{"compound": "Ca₂Ge₃Zn", "space_group": "P6₃/mmc", "method": "r2SCAN", "energy above the convex hull [meV/atom]": 17, "cohesive energy per atom [eV atom⁻¹]": 3.45, "total density of states (TDOS) at E_F [per eV per atom]": 0.11, "unenhanced Sommerfeld coefficient γ [mJ/(mol K²)]": 1.62, "D_calc [g/cm3]": 4.52}
{"compound": "filled skutterudite As₁₂Fe₄La", "method": "PBEsol+DMFT at 600 K with a fixed double counting, paramagnetic", "DMFT gap in the paramagnetic phase [eV]": 0.0, "effective mass enhancement from dynamical mean-field theory": 1.33, "DMFT electronic specific heat coefficient per formula unit [mJ/(mol K²)]": 38.6, "largest instantaneous local magnetic moment along one axis from DMFT [μ_B]": 1.63, "DMFT local moment m_loc on long timescales [μ_B]": 0.31, "measured": "band gap 0 eV (a metal, no gap), Sommerfeld coefficient 134 mJ/(mol K²) (from fit above the magnetic ordering temperature, specific heat)"}
{"compound": "CaFS₂Sn", "space_group": "P4/nmm", "method": "r2SCAN+rVV10", "energy above the convex hull [meV/atom]": 45, "cohesive energy per atom [eV atom⁻¹]": 4.54, "total density of states (TDOS) at E_F [per eV per atom]": 0.13, "unenhanced Sommerfeld coefficient γ [mJ/(mol K²)]": 1.50, "D_calc [g/cm3]": 4.05, "E_form (SOC) [eV atom⁻¹]": -1.997}
{"compound": "a-Si₃C₂ (mass density 2.644 g cm⁻³)", "method": "r2SCAN+rVV10", "remark": "a learned potential made the glass", "phonon entropy at 300 K [k_B per atom]": 1.53, "E_ZPE [meV/atom]": 89.6}